Computed values

| Compound | Space group | Method | Result |
|---|---|---|---|
| MgZnZr$_{6}$O$_{2}$ | Fm$\bar{3}$m | BEEF-vdW | unit cell volume 723.1 Å³; number of atoms in the cell 40 |
| CaZnSnN$_{2}$ | P2$_{1}$/c | r2SCAN meta-GGA | unit cell volume (20 atoms) 294.0 Å³; volume per atom 14.70 Å³ |
| TlLuTe$_{2}$ | R$\bar{3}$m | DFT (PBE) | unit cell volume (hexagonal axes, 12 atoms) 410.6 Å³ |
| Ba$_{3}$SrTa$_{2}$O$_{9}$ | P$\bar{3}$m1 | PET-OMat-S (machine-learned potential) | unit cell volume 240.7 Å³; number of formula units Z 1 |
| Ba$_{2}$Zn$_{2}$As$_{2}$O | I4/mmm | HSE06 hybrid DFT | unit cell volume (Z = 2) 327.6 Å³; volume per atom 23.40 Å³ |
| HfTiN2 | P4/mmm | r2SCAN+rVV10 | unit cell volume 42.35 Å³; number of atoms in the cell 4 |
| MgCd2ZnS4 | P-42m | r2SCAN meta-GGA | unit cell volume 185.1 Å³; number of formula units Z 1 |
| Li$_{4}$BiTa$_{2}$SbO$_{12}$ | Pc | r2SCAN+rVV10 | unit cell volume (40 atoms) 423.6 Å³ |
| PtPd2In | P4/mmm | PET-OMat-S (machine-learned potential) | unit cell volume (Z = 1) 65.92 Å³ |
| SrAgZnSi2 | I-4m2 | HSE06 hybrid DFT | unit cell volume 197.7 Å³; number of formula units Z 2 |
| TaHf7N4 | P3m1 | MACE-MPA-0 (machine-learned potential) | unit cell volume (12 atoms) 183.1 Å³ |
| CsMg$_{4}$P$_{3}$ | P4/mmm | r2SCAN+rVV10 | unit cell volume (Z = 1) 198.6 Å³ |